Simulation summary

PET-OMat-S+D3(BJ) (machine-learned potential) gives Sb2Se3 in Pnma a unit cell volume (Z = 4) of 528.2 Å³ and a volume per atom of 26.41 Å³.
r2SCAN+rVV10 gives CsRbAsH in Cm a unit cell volume (Z = 2) of 246.6 Å³ and a volume per atom of 30.83 Å³.
r2SCAN gives Ca2Mn3Sb2O12 in R-3 a volume of the conventional unit cell (hexagonal axes) of 660.1 Å³, a number of formula units Z of 3 and a volume per atom of 11.58 Å³.
PBEsol gives the titanium nickel oxide Ti3NiO in Cmcm a unit cell volume (Z = 4) of 247.2 Å³.
r2SCAN predicts that VWC in P31m has a unit cell volume (9 atoms) of 104.6 Å³.
r2SCAN predicts that SrSeO3 in P21/m has a cell volume V of 153.1 Å³ and a number of formula units Z of 2.
PET-OMat-S (machine-learned potential) predicts that ZrTaW2Ge2 in P4mm has a conventional cell volume of 103.7 Å³ and a number of formula units Z of 1.
rev-vdW-DF2 gives the zirconium selenide ZrSe2 in R-3m a volume of the unit cell (hexagonal axes, Z = 3) of 233.8 Å³ and a volume per atom of 25.98 Å³.